Computed values

[DFT (r2SCAN)] Y3RuO6 (R-3): C15 = 11.7 GPa
[DFT (r2SCAN)] Ga2InSc6 (Immm): C44 = 42.3 GPa, C55 = 60.1 GPa, C66 = 61.8 GPa
[DFT (r2SCAN)] B4Eu2Rh5 (Fmmm): C44 = 82.1 GPa, C55 = 88.6 GPa, C66 = 81.7 GPa
[DFT (r2SCAN)] AlGa4Mg2 (I4/mmm): C11 = 114 GPa, C12 = 53.5 GPa, C13 = 28.7 GPa, C33 = 128 GPa, C44 = 33.7 GPa, C66 = 32.1 GPa
[r²SCAN+rVV10] GeTe5Tl2 (P4/mbm): C11 = 37.6 GPa, C12 = 20.2 GPa, C13 = 15.3 GPa, C33 = 65.6 GPa, C44 = 10.2 GPa, C66 = 15.7 GPa
[DFT (r2SCAN)] ordered W0.5Mo0.5Pt2 (P4/mmm): C11 = 505 GPa, C12 = 121 GPa, C13 = 202 GPa, C33 = 426 GPa, C44 = 103 GPa, C66 = 88.6 GPa
[DFT (r2SCAN)] C7NbSc12 (R-3): C11 = 211 GPa, C12 = 54.0 GPa, C13 = 48.8 GPa, C33 = 229 GPa, C44 = 75.4 GPa, C14 = -3.1 GPa
[DFT (r2SCAN)] BaIn(BF4)F2 (P1): C44 = 15.8 GPa, C55 = 15.5 GPa, C66 = 15.9 GPa, C14 = 0.2 GPa, C15 = 1.3 GPa, C16 = -0.6 GPa
[DFT (r2SCAN)] Ag2Zr (I4/mmm) (remark: elastically unstable): C11 = 129 GPa, C12 = 135 GPa, C13 = 94.9 GPa, C33 = 175 GPa, C44 = 58.2 GPa, C66 = 92.7 GPa
[DFT (r2SCAN)] CoCr4NiS8 (F-43m): C11 = 132 GPa, C12 = 69.9 GPa, C44 = 48.8 GPa
[r²SCAN+rVV10] CuF2O2 (C2/m): C44 = 4.0 GPa, C55 = 10.9 GPa, C66 = 16.1 GPa, C15 = 2.6 GPa, C25 = -1.3 GPa, C35 = 4.6 GPa
[DFT (r2SCAN)] CuO4Y2 (Cmce) (remark: elastically unstable): C11 = 245 GPa, C12 = 54.3 GPa, C13 = 55.3 GPa, C22 = 354 GPa, C23 = 78.0 GPa, C33 = 358 GPa
[DFT (r2SCAN)] As4Ca3Si2 (P2_1/c): C44 = 48.0 GPa, C55 = 47.3 GPa, C66 = 37.9 GPa, C15 = -8.8 GPa, C25 = 8.8 GPa, C35 = -1.3 GPa
[DFT (r2SCAN)] CuLa4O7 (C2/m): C46 = -21.9 GPa
[DFT (r2SCAN)] ZrTiO4 (P2/c): C46 = -2.6 GPa
[DFT (r2SCAN)] ClMoO4Sm (C2/m): C11 = 137 GPa, C12 = 38.4 GPa, C13 = 63.9 GPa, C22 = 156 GPa, C23 = 29.0 GPa, C33 = 124 GPa